First-principles data

At the Boltzmann equation in PET-MAD, on a structure that the potential relaxed and DFT didn't level, Ta2Ru4CdSn (I4_1/amd, tetragonal) (temperature: 300) (remark: without scattering by electrons) shows a b-axis lattice thermal conductivity at room temperature (machine-learned interatomic potential, phonon BTE) of 14.62 W/(m·K) and a κL along c at room temperature (MLIP-BTE) of 14.21 W/(m·K).